{"compound": "CaO2Se2W", "space_group": "I41, No. 80", "method": "r²SCAN", "remark": "doubtful", "mean electronic relative permittivity": 9.150, "long-wavelength refractive index (mean over directions)": 3.025}
{"compound": "Sc2O2S (scandium oxysulfide)", "space_group": "P63/mmc, No. 194", "method": "r²SCAN", "rms displacement at 298 K (Sc, c) [Å]": 0.065, "rms displacement at 298 K (Sc, perpendicular to c) [Å]": 0.064, "rms displacement at 298 K (O, c) [Å]": 0.069, "rms displacement at 298 K (O, perpendicular to c) [Å]": 0.072, "rms displacement at 298 K (S, c) [Å]": 0.068, "rms displacement at 298 K (S, perpendicular to c) [Å]": 0.069}